Computed values

compound; symmetry; case; method; result; measured
Ta3K3Si2O13; P-62m, hexagonal; -; DFT-r2SCAN; "heat capacity at 50 K and constant volume 76 J/(mol K); heat capacity at 100 K and constant volume 185 J/(mol K); heat capacity at 200 K and constant volume 317 J/(mol K); heat capacity at 298 K and constant volume 388 J/(mol K); heat capacity at 600 K and constant volume 475 J/(mol K); heat capacity at 1000 K and constant volume 504 J/(mol K)"; -
TiNb14Pt; Cmmm; -; DFT-r2SCAN; "energy above hull (E_hull) 39 meV/atom; energy of cohesion 6.38 eV per atom; Fermi-level density of states 1.11 per eV per atom; γ_band 41.9 mJ/(mol K²); mass per unit volume 9.06 g/cm^3; DFT+SOC formation energy -0.107 eV per atom"; -
BaPt(SO4)2; C2/m; -; DFT-r2SCAN; "heat capacity at 50 K and constant volume 56 J/(mol K); heat capacity at 100 K and constant volume 103 J/(mol K); heat capacity at 200 K and constant volume 160 J/(mol K); heat capacity at 298 K and constant volume 198 J/(mol K); heat capacity at 600 K and constant volume 258 J/(mol K); heat capacity at 1000 K and constant volume 282 J/(mol K)"; -
La7Y3; Immm; -; DFT-r2SCAN; "energy above hull (E_hull) 57 meV/atom; energy of cohesion 3.93 eV per atom; Fermi-level density of states 1.43 per eV per atom; γ_band 33.6 mJ/(mol K²); mass per unit volume 5.56 g/cm^3"; -
D019 Co3Mo; -; +0.5% biaxial strain in the (0001) plane; PBEsol+DMFT; electronic specific heat coefficient C_el/T 16.656 mJ/(mol K²); -
SrSi; Pnma; -; DFT-r2SCAN; "energy above hull (E_hull) 9 meV/atom; energy of cohesion 3.77 eV per atom; Fermi-level density of states 0.21 per eV per atom; γ_band 0.98 mJ/(mol K²); mass per unit volume 3.48 g/cm^3"; SrSi (CrB type (CaSi isotype), Cmcm): density 3.47 g/cm³ (single crystal, X-ray density)
Ta3InN6; C2/m, monoclinic; -; PET-MAD, harmonic, on a structure that the potential relaxed and DFT didn't; "upper edge divided by lower edge of the lowest-frequency gap in the phonon spectrum computed with a machine-learning force field (1 without a gap) 1.02; E_ZP (ML potential) 70.7 meV/atom; MLIP vibrational entropy S_vib at 298 K 200 J/(mol K)"; -
Ca2YAgSe4; P2/m; -; r2SCAN+rVV10; "heat capacity at 50 K and constant volume 80.0 J/(mol K); heat capacity at 100 K and constant volume 146.4 J/(mol K); heat capacity at 200 K and constant volume 183.2 J/(mol K); heat capacity at 298 K and constant volume 192.0 J/(mol K); heat capacity at 600 K and constant volume 197.6 J/(mol K); heat capacity at 1000 K and constant volume 199.2 J/(mol K)"; -